Simulation summary

- Ca₄LuB₃O₁₀ (Cm), neutral oxygen vacancy (V_O) (site 5 of 6), 36-atom simulation cell: MGGAC calculated largest spacing between adjacent energy levels near the Fermi level 3.127 eV, calculated E_LUMO − E_HOMO 3.127 eV
- FeRhIr₄ (Amm2): PET-OMat-S (machine-learned potential) heat of formation 0.0 eV/atom
- Pt₂Ge (P31m), substitutional titanium impurity at the germanium site (Ti_Ge) (site 1 of 2), 1/9 substitution: PBEsol electronic DOS in a window of about ±0.4 eV centered on the Fermi energy 0.262 states/eV per atom
- TlRu(PO4)2 (R-3): r²SCAN ΔE_hull 26 meV/atom, E_coh 4.96 eV/atom, density ρ 4.82 g cm⁻³, energy of formation including the spin-orbit interaction -1.783 eV/atom